Calculated properties

CaHfF6 (Fm-3m) / r²SCAN / energy separation ΔE to the next valence band: 0.00 eV
Tutton salt Tl$_{2}$Ni(SeO$_{4}$)$_{2}$·6H$_{2}$O / r2SCAN+U / G: 9.1 GPa / elastic modulus: 24.7 GPa / Poisson's ratio: 0.35 / mass density: 4.07 g/cm³ / bulk modulus (K): 27.3 GPa / universal anisotropy: 1.1
Mn$_{3}$Se$_{2}$Sn$_{2}$ (R-3m), magnetic moments reversed on every other (0001) plane / r²SCAN (remark: doubtful: it includes the strain energy of another functional's geometry) / energy referenced to the solution from a ferromagnetic initial guess: 11.33 meV per Mn atom
Ba$_{3}$O$_{6}$V (Cmc2$_{1}$) / r²SCAN / electron effective mass along c: 0.34 m_e / electron m* (∥ a): 22 m_e / effective electron mass in the b direction: 24 m_e